According to GGA-PBEsol, Pb<sub>2</sub>Zn<sub>3</sub>S<sub>2</sub>Se<sub>3</sub> (space group Imm2, #44) has a D<sub>calc</sub> of 5.803 g/cc, a ⟨d<sub>NN</sub>⟩ of 2.535 Å, a lattice parameter a of 4.016 Å, a cell length b of 4.066 Å, a length of lattice vector c of 31.95 Å and an average nearest-neighbor distance at the 4-coordinate Pb site of 2.871 Å.
According to r2SCAN+U, LuCrO3 (space group Pnma) has a cell volume per atom of 10.6 A^3/atom.